With r2SCAN, we obtain for Ho3SnTe2 in C2/m a ΔR between polarizations at 633 nm of 1 points.
With r2SCAN, we obtain for CaYHf2N4 in Imma a ΔR between polarizations at 633 nm of 2 points, an average interband ε_2 from 800 to 2500 nm of 0.8, an average C_abs/V of a small sphere in water (λ = 700–1350 nm) of 35.4 μm² per μm³ and an average C_abs/V of a small sphere in water (λ = 400–700 nm) of 4.3 μm² per μm³.